La3Ge3Cl2 (space group C2/m, No. 12)
functional: HSE06 + SOC
σ/τ at zero doping and T = 300 K: 86 ×10¹⁸ per Ω m s
σ/τ at zero doping and T = 600 K: 86 ×10¹⁸ per Ω m s
σ/τ at zero doping and T = 900 K: 85 ×10¹⁸ per Ω m s

SnK2TeO6 (space group R3, No. 146)
functional: r2SCAN meta-GGA
effective mass of holes in the a–b plane: 16 m0
hole effective mass along the c axis: 19 m0

hexagonal BN, Br_i migration, +1 charge state
functional: r2SCAN meta-GGA
remark: this method missed its lab check
energy barrier for diffusion within the (0 0 1) plane: 0.18 eV

GaAu2Mg (space group P63/mmc, No. 194), +0.5% biaxial strain in the (11-20) plane
functional: DFT (PBEsol)
D(E) averaged from about 0.2 eV below to about 0.2 eV above EF: 0.219 states/eV per atom
E_strained − E_unstrained: 0.324 meV per atom
average of the two in-plane principal stresses (tension taken as positive): 0.710 GPa

ZnPt2MgBa (space group I-4m2, No. 119)
functional: r2SCAN meta-GGA
bulk modulus K: 79 GPa

Ga3O7P (space group R3m, No. 160), O_i defect
functional: r2SCAN with HSE06 band edges
ZPL (h⁺ capture at q = -1): 2.93 eV
relaxation energy for hole capture in charge state -1: 2.33 eV

ordered Mg0.5Hg0.5S (space group Cm, No. 8)
functional: HSE06 hybrid DFT
theoretical electronic band gap: 2.50 eV

ordered MoSn1.5Ge0.5 (space group Fmm2, No. 42)
functional: r2SCAN meta-GGA
softest optical mode frequency at q = 0 (negative if unstable): 105.1 1/cm

CrAgRbTe3 (space group P21/m, No. 11)
functional: r2SCAN+rVV10
bare plasma frequency ωpl: 2.02 eV
rms band velocity at the Fermi level: 4.07 ×10⁵ m/s
bulk resistivity × electron mean free path: 53.1 ×10⁻¹⁶ Ω m²
lowest plasma frequency ωp: 0.39 eV
maximum plasma frequency: 3.02 eV
electrical resistivity times electron mean free path (ρ·λ) for transport along the best axis: 24.6 ×10⁻¹⁶ Ω m²

Ir2SrP2 (space group P3221, No. 154), valence-band holes
functional: r2SCAN + SOC
remark: The undoped crystal's own electrons and holes change the coefficient by 10 μV/K or more up to 10¹⁸ per cm³ at 300 K, up to 10²⁰ at 600 K and up to 10²⁰ at 900 K, and the second set's often at heavier doping and lower temperature too. Those values, of which some even have their sign reversed, hang on the gap, and on giving electrons and holes the same relaxation time. r2SCAN usually makes a gap too narrow. HSE06 gives these bands a gap of 0.51 eV
largest ratio of power factor to scattering time at 300 K: 15 ×10¹⁰ W/(m K² s)
largest ratio of power factor to scattering time at 600 K: 27 ×10¹⁰ W/(m K² s)
largest ratio of power factor to scattering time at 900 K: 32 ×10¹⁰ W/(m K² s)

Sn5As4Se (space group C2/m, No. 12)
functional: HSE06 hybrid DFT
theoretical electronic band gap: 0.00 eV

BeHgS2 (space group P-4m2, No. 115)
functional: HSE06 hybrid DFT
theoretical electronic band gap: 2.08 eV